Simulation summary

Task: estimate the DFT (PBEsol) result for Ge.
Answer: Vickers hardness (empirical estimate) 7.272 GPa, longitudinal speed of sound in a polycrystal 4.998 km/s, transverse speed of sound in a polycrystal 3.018 km/s and elastic Debye temperature 350.3 K
As measured, Ge (Fd-3m) has a microindentation hardness of 7.644 GPa, a longitudinal speed of sound of 5400 m/s, or 5.4 km/s (low frequency), a transverse speed of sound of 3.26 km/s and a Debye temperature of 360 K (diamond, mean value).

Task: estimate the DFT (PBEsol) result for B8P7N (space group P3m1, #156).
Answer: Vickers hardness (empirical estimate) 25.74 GPa, longitudinal speed of sound in a polycrystal 11.58 km/s, transverse speed of sound in a polycrystal 7.473 km/s and elastic Debye temperature 1105 K

Q: What does SevenNet-0 (machine-learned potential) give for InN (space group F-43m, #216)?
A: The Vickers hardness (empirical estimate) is 7.402 GPa, the longitudinal speed of sound in a polycrystal is 5.234 km/s, the transverse speed of sound in a polycrystal is 2.723 km/s and the elastic Debye temperature is 358.7 K.
When InN (P63mc) is measured, the Vickers hardness is 11.2 GPa and the Debye temperature is 660 K (calorimetric, fit over narrow temperature range, heat capacity Debye fit).